DFT results

According to PBEsol, hexagonal Ni2PAs (space group P-6m2) has a volume of the conventional unit cell (4 atoms) of 52.02 Å³.
At the r²SCAN+U level, NiV2O6 (space group C2/c) shows a unit cell volume of 472.0 Å³ and a number of formula units Z of 4.